Hf2Se (P63/mmc), interstitial F by DFT (r2SCAN) -> binding energy of one added F atom 3.57 eV, volume that one added F atom takes up 7.0 Å³, change of the cell's net moment with one F atom added 0.00 μB